Q: What does DFT-r2SCAN give for tetragonal Hf₂ZrNbN [P4/mmm]?
A: The N-site Vzz is 0.50 ×10²¹ V/m², the η of the EFG at N is 0.00, the N quadrupolar coupling magnitude is 0.246 MHz and the highest nuclear quadrupole resonance frequency of nitrogen is 0.184 MHz.

Q: What does r2SCAN+rVV10 give for LuSI [Pmmn]?
A: The single-crystal elastic constant C11 is 73.1 GPa, the single-crystal elastic constant C12 is 17.8 GPa, the single-crystal elastic constant C13 is 8.7 GPa, the single-crystal elastic constant C22 is 108 GPa, the single-crystal elastic constant C23 is 12.9 GPa and the single-crystal elastic constant C33 is 17.3 GPa.

Task: estimate the DFT-r2SCAN result for TiNb3V [P21/m].
Answer: E_f 0.03 eV per atom

Task: estimate the DFT-PBEsol result for rhombohedral K₂SrGeCl₆ [R3].
Answer: atomic volume 29.8 A^3/atom

Task: estimate the DFT-r2SCAN result for Rb3AgBe2F8 [P-3m1].
Answer: atomic volume 15.8 A^3/atom

Q: What does r2SCAN+rVV10 give for trigonal Nb₂VS₄ [P-31m]?
A: The E_f is -1.38 eV per atom.

Task: estimate the DFT-HSE06 result for tetragonal Sr₂GdCu₂IrO₈ [P4/mmm].
Answer: calculated band gap Eg 0.30 eV

Q: What does DFT (LDA) give for monoclinic TlInCl₆ [C2]?
A: The calculated direct band gap is 2.451 eV.

Task: estimate the DFT-r2SCAN result for LaScCu3 [Cmcm] (remark: metallic, and in good metals electrons carry most of the heat).
Answer: bulk-to-shear modulus ratio 4.48, longitudinal sound velocity 3.93 km/s, transverse elastic wave velocity vt 1.63 km/s, average sound speed v_avg 1.85 km/s, characteristic Debye temperature Θ 205 K and minimum phonon thermal conductivity 0.56 W/m·K

Task: estimate the DFT-r2SCAN result for tetragonal Ba₂Pd₄CuSb₃ [P-4m2].
Answer: free-carrier plasma frequency 3.88 eV, RMS Fermi velocity 5.22 ×10⁵ m/s, ρλ 18.2 ×10⁻¹⁶ Ω m², minimum unscreened plasma frequency 2.99 eV, max. plasma freq. 4.26 eV and ρ × λ (best axis) 14.9 ×10⁻¹⁶ Ω m²

Task: estimate the r2SCAN with HSE06 band edges result for a native Ca interstitial (Caᵢ) in scheelite-type CaWO₄ (remark: further charges may be stable).
Answer: E_ZPL (hole capture, initial charge +1) 3.87 eV, Franck–Condon shift for hole capture at charge +1 0.92 eV, emission maximum assuming radiative hole capture by a center of charge +1 2.95 eV and photoluminescence linewidth at 300 K for recombination of a valence-band hole with the defect in charge state +1 0.67 eV

Q: What does DFT-r2SCAN give for orthorhombic La₄Pt₃Ga [Pmm2]?
A: The La 5d partial density of states at the Fermi level per eV per La atom is 0.88, the La 4f partial density of states at the Fermi level per eV per La atom is 0.095, the Pt 5d partial density of states at the Fermi level per eV per Pt atom is 0.12, the Ga 4s partial density of states at the Fermi level per eV per Ga atom is 0.024 and the Ga 4p partial density of states at the Fermi level per eV per Ga atom is 0.67.

Task: estimate the r2SCAN+D3(BJ)-ATM result for monoclinic ZrNbMo₂SiGe [P2₁] (2:2 superlattice).
Answer: density of states within about 0.4 eV of the Fermi energy 0.565 states/eV per atom

Q: What does DFT-r2SCAN give for hexagonal Co₂Al₅ [P6₃/mmc]?
A: The average Co vibrational frequency ωav is 215 cm⁻¹ and the average Al vibrational frequency ωav is 289 cm⁻¹.

Q: What does r2SCAN+rVV10 with HSE06 band edges give for GaSb(110) (F-43m)/AlNbO₄(110) (C2/m)?
A: The valence band offset Ev(GaSb) − Ev(AlNbO₄) is 4.04 eV and the conduction band offset Ec(GaSb) − Ec(AlNbO₄) is -0.46 eV.

Q: What does r2SCAN+rVV10 give for rhombohedral Tl₃Sc₃HfTe₈ [R-3m]?
A: The average Bader charge of Tl is 0.51 e, the average Bader charge of Sc is 1.69 e, the average Bader charge of Hf is 1.88 e and the average Bader charge of Te is -1.06 e.

Task: estimate the PET-MAD-S 1.6 (machine-learned potential) result for SnCd2SSe2 [P3m1].
Answer: softest optical mode frequency at q = 0 (negative if unstable) 45.08 cm⁻¹

Task: estimate the DFT-r2SCAN result for hexagonal Ta₃AlC₂ [P6₃/mmc] (P = 16 GPa).
Answer: softest optical mode frequency at q = 0 (negative if unstable) 55.97 cm⁻¹

Task: estimate the r2SCAN+U result for FeSbO3 [P21/c].
Answer: maximum atomic magnetic moment μ_max 3.90 μB, magnetic polarization J 0.00 T and energy gain of the FM state over the most stable alternative spin configuration -138.3 meV per magnetic atom

Task: estimate the r2SCAN with HSE06 band edges result for F on O's site in Ba3MgTa2O9 [P-3m1] (site 6i at 0.17 0.83 0.68) (remark: further charges may be stable).
Answer: E(+/0) - E_VBM 4.36 eV and donor ionization energy (+/0) 0.50 eV

Q: What does r2SCAN+U give for orthorhombic Ag₂NiGaF₇ [Imma]?
A: The K0 is 85 GPa.

Q: What does r2SCAN+rVV10 give for orthorhombic CsCdAuS₂ [Cmme]?
A: The E_f is -0.88 eV per atom.

Q: What does DFT-r2SCAN give for Li3SbO4 [P2/c]?
A: The calculated direct band gap is 4.117 eV.

Q: What does r2SCAN+U give for monoclinic Na₂Co(CO₃)(SO₄) [P2₁]?
A: The S-site Vzz is -1.09 ×10²¹ V/m², the η of the EFG at S is 0.15, the S quadrupolar coupling magnitude is 1.82 MHz and the highest nuclear quadrupole resonance frequency of sulfur is 0.915 MHz.

Task: estimate the DFT-r2SCAN result for Na2Cr3NbSe8 [P2/m].
Answer: E_hull 11 meV atom⁻¹, crystal binding energy relative to isolated atoms 3.79 eV per atom and ρ_calc 4.69 g/cm3

Q: What does HSEsol give for antifluorite Li2Se [Fm-3m]?
A: The lattice parameter along the a axis is 5.939 Å.
Experiment gives Li2Se (Fm-3m) a = 6.002 Å (antifluorite).

Q: What does DFT-r2SCAN give for tetragonal Cu₃NbO₄(213) [I-42m] (remark: perhaps lowered by a distortion)?
A: The surface energy per unit area is 0.40 J/m2.

Q: What does DFT-r2SCAN give for orthorhombic Fr₂OsBrClF₄ [Fmm2]?
A: The electron density-of-states effective mass is 15 m_e, the effective density of states at the conduction band edge at 300 K is 1.4e+21 cm^-3, the E(next same-spin CB) − E(lowest CB) is 0.34 eV, the mh* is 13 m_e, the hole DOS effective mass is 7.2 m_e and the valence band effective density of states Nv at 300 K is 4.8e+20 cm^-3.

Task: estimate the DFT-r2SCAN result for monoclinic AgAu₃In [P2₁/m].
Answer: calculated electronic band gap Eg with SOC included 0.00 eV

Q: What does DFT-r2SCAN give for PbSi7P10 [P1]?
A: The atomic volume is 20.6 A^3/atom.

Task: estimate the DFT-r2SCAN result for monoclinic Ag₆InGa₅ [C2/m].
Answer: free-carrier plasma frequency 7.91 eV, RMS Fermi velocity 11.8 ×10⁵ m/s, ρλ 9.74 ×10⁻¹⁶ Ω m², minimum unscreened plasma frequency 7.00 eV, max. plasma freq. 8.45 eV and ρ × λ (best axis) 8.64 ×10⁻¹⁶ Ω m²

Task: estimate the DFT-r2SCAN result for tetragonal Y₃ZrZn₂ [P4/mmm].
Answer: average Bader charge of Y 1.31 e, average Bader charge of Zr -0.98 e and average Bader charge of Zn -1.48 e